r2SCAN predicts that RbScCr2O8 (space group C2/m) has a bulk modulus of 25 GPa. r2SCAN predicts that rhombohedral ordered NiGa0.75Al0.25 (space group R3) has a bulk modulus of 168 GPa. MACE-MPA-0 (machine-learned potential) predicts that La2TaN3O (space group Immm) has a bulk modulus of 176 GPa. r²SCAN+U predicts that CrMoO4 (space group Cmmm) has a bulk modulus of 240 GPa. r2SCAN predicts that orthorhombic AlTi4N2 (space group Cmcm) has a bulk modulus of 185 GPa. SevenNet-l3i5 (machine-learned potential) predicts that orthorhombic GaInFeMn (space group Pmmm) (remark: doubtful: it relaxed to a cell whose proportions differ from the given one's by over 8%) has a bulk modulus of 85 GPa. r2SCAN predicts that monoclinic Hf4Ca3SrO12 (space group Pm) has a bulk modulus of 169 GPa. r2SCAN gives tetragonal Sn2Sc2Ca2O (space group I4/mmm) a bulk modulus of 64 GPa. r²SCAN+rVV10 predicts that orthorhombic Ge2Nb5S10 (space group Cmcm) has a bulk modulus of 68 GPa. r2SCAN predicts that SmMnSi (space group P4/nmm) has a bulk modulus of 81 GPa. r2SCAN gives tetragonal RhNi3Ca2Ge4 (space group P-4m2) a bulk modulus of 114 GPa. r²SCAN+rVV10 gives rhombohedral Zr3Tl4Se8 (space group R-3m) a bulk modulus of 46 GPa.